First-principles data

Within r2SCAN, tetragonal Pd₅ScSi (P4/mmm) is found to have an E_hull of 0.0 meV atom⁻¹, a cohesive energy (E_coh) of 5.01 eV/atom, a DOS at E_F of 0.16 per eV per atom, an unrenormalised electronic heat capacity coefficient of 2.59 mJ/(mol K²) and a ρ of 9.29 g/cm^3. tetragonal CmFePO (P4/nmm) was studied in r2SCAN, where its E_hull equals 0.0 meV atom⁻¹, its cohesive energy (E_coh) equals 5.63 eV/atom, its DOS at E_F equals 0.03 per eV per atom, its unrenormalised electronic heat capacity coefficient equals 0.10 ×10⁻⁴ k_B/K per atom, its ρ equals 9.18 g/cm^3 and its net magnetic moment equals 0.00 μB per formula unit. cubic Ga₄Mn₈Ta₃Ti (Pm-3m) (in the unit cell of Ta₃TiMn₈Al₄) was studied in PBEsol+DMFT, where its coefficient of the T-linear term in the electronic heat capacity equals 151.60 mJ/(mol K²). Rb3AgHg2Cl9 (P-3m1) was studied in r2SCAN+rVV10, where its E_hull equals 38 meV atom⁻¹, its cohesive energy (E_coh) equals 2.66 eV/atom, its DOS at E_F equals 0.27 per eV per atom, its unrenormalised electronic heat capacity coefficient equals 9.6 mJ/(mol K²), its ρ equals 4.32 g/cm^3 and its energy of formation including the spin-orbit interaction equals -1.398 eV/atom. Within r2SCAN, hexagonal AlNb₂Ni₃ (P6₃/mmc) is found to have an E_hull of 17 meV atom⁻¹, a cohesive energy (E_coh) of 5.44 eV/atom, a DOS at E_F of 0.94 per eV per atom, an unrenormalised electronic heat capacity coefficient of 13.32 mJ/(mol K²) and a ρ of 8.06 g/cm^3. tetragonal Er₂Mg₂Ru (I4/mmm) was studied in r2SCAN, where its vib. entropy (50 K) equals 22.5 J/(mol K), its vib. entropy (100 K) equals 69.0 J/(mol K), its vib. entropy (200 K) equals 140.5 J/(mol K), its vib. entropy (298 K) equals 187.5 J/(mol K), its vib. entropy (600 K) equals 272.5 J/(mol K) and its vib. entropy (1000 K) equals 336.0 J/(mol K). Within r2SCAN, cubic AlLaMg₂ (F-43m) is found to have an E_hull of 75 meV atom⁻¹, a cohesive energy (E_coh) of 2.95 eV/atom, a DOS at E_F of 0.27 per eV per atom, an unrenormalised electronic heat capacity coefficient of 2.56 mJ/(mol K²) and a ρ of 3.67 g/cm^3. La2ZnIn (P4/mmm) was studied in r2SCAN, where its E_hull equals 21 meV atom⁻¹, its cohesive energy (E_coh) equals 3.42 eV/atom, its DOS at E_F equals 0.82 per eV per atom, its unrenormalised electronic heat capacity coefficient equals 7.68 mJ/(mol K²) and its ρ equals 6.63 g/cm^3. Within r2SCAN, IrPtZn6 (Fmmm) is found to have an E_hull of 103 meV atom⁻¹, a cohesive energy (E_coh) of 2.96 eV/atom, a DOS at E_F of 0.31 per eV per atom, an unrenormalised electronic heat capacity coefficient of 5.92 mJ/(mol K²), a ρ of 11.53 g/cm^3 and an energy of formation including the spin-orbit interaction of -0.241 eV/atom. Within r2SCAN, α-boron (B) (at 10 GPa) is found to have a minimum optical phonon frequency ω_min at the Γ point (imaginary modes negative) of 506.1 cm^-1, a linear CTE α_avg (300 K) of 2.796 10⁻⁶/K, a basal-plane linear expansion coefficient α_⊥ at 300 K of 3.003 10⁻⁶/K, a linear thermal expansivity along c at 300 K of 2.382 10⁻⁶/K, a mean Gruneisen parameter ⟨γ⟩ (300 K) of 0.863 and an isobaric heat capacity C_p at T = 300 K of 10.26 J/(mol K). When B (phase not stated) at ambient pressure is measured, the linear thermal expansion coefficient is 5 10⁻⁶/K (273 to 373 K), the linear thermal expansion coefficient is 5 10⁻⁶/K (296 K, boron fibre, density 2.4 g/cm3) and the heat capacity is 11.1 J/(mol K) (298 K). When B (β, R-3m) at ambient pressure is measured, the linear thermal expansion coefficient is 5 10⁻⁶/K (273 to 373 K). When B (β, rhombohedral, R-3m) at ambient pressure is measured, the Grüneisen parameter is 1 (high-temperature value, thermal expansion). Within PBEsol+DMFT, tetragonal Hf₂Hg₃Rh (P4mm) is found to have a coefficient of the T-linear term in the electronic heat capacity of 8.460 mJ/(mol K²). Within PBEsol+DMFT, monoclinic Ni₂S₃Ta (P2₁/m) is found to have a coefficient of the T-linear term in the electronic heat capacity of 11.046 mJ/(mol K²). trigonal CaMg₅P₄ (P-3m1) was studied in r2SCAN, where its minimum optical phonon frequency ω_min at the Γ point (imaginary modes negative) equals 88.43 cm^-1, its linear CTE α_avg (300 K) equals 14.24 10⁻⁶/K, its mean Gruneisen parameter ⟨γ⟩ (300 K) equals 1.507, its isobaric heat capacity C_p at T = 300 K equals 226.4 J/(mol K) and its S at 298.15 K equals 257.6 J/(mol K). tetragonal Co₂NiY₃ (P4/mmm) was studied in PBEsol+DMFT, where its coefficient of the T-linear term in the electronic heat capacity equals 29.628 mJ/(mol K²). Within r2SCAN, Sr2Rh5Cu12 (R-3m) is found to have an E_hull of 26 meV atom⁻¹, a cohesive energy (E_coh) of 4.15 eV/atom, a DOS at E_F of 0.48 per eV per atom, an unrenormalised electronic heat capacity coefficient of 21.3 mJ/(mol K²) and a ρ of 8.57 g/cm^3. orthorhombic BiNb₂Ti (Cmcm) was studied in r2SCAN, where its E_hull equals 19 meV atom⁻¹, its cohesive energy (E_coh) equals 5.08 eV/atom, its DOS at E_F equals 0.77 per eV per atom, its unrenormalised electronic heat capacity coefficient equals 7.28 mJ/(mol K²), its ρ equals 9.16 g/cm^3 and its energy of formation including the spin-orbit interaction equals -0.095 eV/atom. Within r2SCAN+U, monoclinic NiO₁₂Ru₂Sr₆ (C2/m) is found to have a heat capacity C_v at 50 K of 82 J/(mol K), a heat capacity C_v at 100 K of 214 J/(mol K), a heat capacity C_v at 200 K of 363 J/(mol K), a heat capacity C_v at 298 K of 430 J/(mol K), a heat capacity C_v at 600 K of 496 J/(mol K) and a heat capacity C_v at 1000 K of 512 J/(mol K). tetragonal Al₂CuY₆ (P4₂/mnm) was studied in r2SCAN, where its E_hull equals 45 meV atom⁻¹, its cohesive energy (E_coh) equals 4.21 eV/atom, its DOS at E_F equals 0.91 per eV per atom, its unrenormalised electronic heat capacity coefficient equals 19.35 mJ/(mol K²) and its ρ equals 4.57 g/cm^3. cubic AgIr₄Te₈ (F-43m) was studied in r2SCAN+rVV10, where its E_hull equals 69 meV atom⁻¹, its cohesive energy (E_coh) equals 4.37 eV/atom, its DOS at E_F equals 0.52 per eV per atom, its unrenormalised electronic heat capacity coefficient equals 16.1 mJ/(mol K²), its ρ equals 9.13 g/cm^3 and its energy of formation including the spin-orbit interaction equals -0.248 eV/atom. CaCO3-IIIb (P-1) was studied in r2SCAN, where its vib. entropy (50 K) equals 5.0 J/(mol K), its vib. entropy (100 K) equals 22.5 J/(mol K), its vib. entropy (200 K) equals 59.5 J/(mol K), its vib. entropy (298 K) equals 88.0 J/(mol K), its vib. entropy (600 K) equals 152.5 J/(mol K) and its vib. entropy (1000 K) equals 208.5 J/(mol K). Experimentally, CaCO3 (calcite, R-3c) has a standard entropy of 92.88 J/(mol K) (298 K). the tetragonal CoPtW₂(100) surface (I4/mmm) (3.8 Å slab) was studied in PBEsol+DMFT, where its coefficient of the T-linear term in the electronic heat capacity equals 10.492 mJ/(mol K²). Within r2SCAN, monoclinic IrPt₅ (C2/m) is found to have an E_hull of 40 meV atom⁻¹, a cohesive energy (E_coh) of 5.88 eV/atom, a DOS at E_F of 1.53 per eV per atom, an unrenormalised electronic heat capacity coefficient of 21.66 mJ/(mol K²), a ρ of 21.39 g/cm^3 and an energy of formation including the spin-orbit interaction of 0.040 eV/atom. Within r2SCAN, Fe3Se4 (C2/m) is found to have an E_hull of 83 meV atom⁻¹, a cohesive energy (E_coh) of 3.77 eV/atom, a DOS at E_F of 0.46 per eV per atom, an unrenormalised electronic heat capacity coefficient of 7.49 mJ/(mol K²) and a ρ of 5.58 g/cm^3. Experimentally, Fe3Se4 (C2/m) has a density of 6.52 g/cm³ (monoclinic, pseudo NiAs type, powder, 293 K, X-ray density from cell, neutron diffraction). tetragonal InPdSb (P4₂/mmc) was studied in r2SCAN, where its E_hull equals 41 meV atom⁻¹, its cohesive energy (E_coh) equals 3.41 eV/atom, its DOS at E_F equals 0.32 per eV per atom, its unrenormalised electronic heat capacity coefficient equals 2.28 mJ/(mol K²), its ρ equals 8.35 g/cm^3 and its energy of formation including the spin-orbit interaction equals -0.390 eV/atom.